Calculated properties

1. FePt5 in Cmmm: r2SCAN meta-GGA shear modulus μ 90 GPa, Young's modulus (Y) 242 GPa
2. Ba3SrSb2O9 in P-1, conduction electrons: HSE06 + spin-orbit coupling Seebeck coefficient at 300 K and a carrier concentration of 1e+18 cm⁻³ -378 μV/K, Seebeck coefficient at 300 K and a carrier concentration of 1e+19 cm⁻³ -190 μV/K, Seebeck coefficient at 300 K and a carrier concentration of 1e+20 cm⁻³ -61 μV/K